| Formula | Space group | Method | Result |
|---|---|---|---|
| AgInGeS3 | Cmcm | DFT (r2SCAN) | mean Bader charge (Ag) 0.35 e; mean Bader charge (In) 1.44 e; mean Bader charge (Ge) 0.86 e; mean Bader charge (S) -0.88 e |
| Sn$_2$Au$_4$AgBa | R-3m, rhombohedral | DFT (r2SCAN) | mean Bader charge (Ba) 1.37 e; mean Bader charge (Ag) 0.22 e; mean Bader charge (Au) -0.68 e; mean Bader charge (Sn) 0.57 e |
| RaBrF | P4/nmm | r2SCAN+rVV10 | mean Bader charge (Ra) 1.67 e; mean Bader charge (Br) -0.80 e; mean Bader charge (F) -0.87 e |
| AgTlTeBr$_6$ | P312, trigonal | r2SCAN+rVV10 | mean Bader charge (Tl) 0.72 e; mean Bader charge (Ag) 0.54 e; mean Bader charge (Te) 1.43 e; mean Bader charge (Br) -0.45 e |
| C16H16F3NO4 | P-1 | r2SCAN+rVV10 | mean Bader charge (C) 0.44 e; mean Bader charge (H) 0.06 e; mean Bader charge (O) -1.19 e; mean Bader charge (N) -1.33 e; mean Bader charge (F) -0.68 e |
| U$_3$ScCs$_2$O$_{12}$ | R-3m, rhombohedral | DFT (r2SCAN) | mean Bader charge (Cs) 0.92 e; mean Bader charge (Sc) 2.16 e; mean Bader charge (U) 3.03 e; mean Bader charge (O) -1.09 e |
| rubidium tetrachlorocuprate | Cmce, orthorhombic | r2SCAN+U+rVV10 | mean Bader charge (Rb) 0.87 e; mean Bader charge (Cu) 1.01 e; mean Bader charge (Cl) -0.69 e |
| InTc$_2$Hf$_3$ | P4/mmm, tetragonal | DFT (r2SCAN) | mean Bader charge (Hf) 1.32 e; mean Bader charge (Tc) -1.53 e; mean Bader charge (In) -0.89 e |
| ordered Mg$_{1.5}$Zn$_{3.5}$Ag | R-3m, rhombohedral | DFT (r2SCAN) | mean Bader charge (Mg) 1.55 e; mean Bader charge (Ag) -0.74 e; mean Bader charge (Zn) -0.46 e |
| TcPdF$_6$ | R-3, rhombohedral | DFT (r2SCAN) | mean Bader charge (Pd) 1.38 e; mean Bader charge (Tc) 2.45 e; mean Bader charge (F) -0.64 e |
| Al$_2$ZnPd$_5$ | Pbam, orthorhombic | DFT (r2SCAN) | mean Bader charge (Pd) -0.81 e; mean Bader charge (Zn) 0.46 e; mean Bader charge (Al) 1.79 e |
| CuMnTi$_2$ | Fm-3m, cubic | DFT (r2SCAN) | mean Bader charge (Ti) 1.22 e; mean Bader charge (Mn) -1.26 e; mean Bader charge (Cu) -1.19 e |
| NbNa$_7$P$_4$ | Pmn2$_1$, orthorhombic | DFT (r2SCAN) | mean Bader charge (Na) 0.81 e; mean Bader charge (Nb) 1.41 e; mean Bader charge (P) -1.77 e |
| YTlCl$_4$ | C2/c, monoclinic | r2SCAN+rVV10 | mean Bader charge (Tl) 0.78 e; mean Bader charge (Y) 2.18 e; mean Bader charge (Cl) -0.74 e |
| UCrS$_4$ | P2/m, monoclinic | r2SCAN+rVV10 | mean Bader charge (Cr) 1.39 e; mean Bader charge (U) 2.14 e; mean Bader charge (S) -0.88 e |
| PaKN$_2$ | R-3m, rhombohedral | DFT (r2SCAN) | mean Bader charge (K) 0.77 e; mean Bader charge (Pa) 2.51 e; mean Bader charge (N) -1.64 e |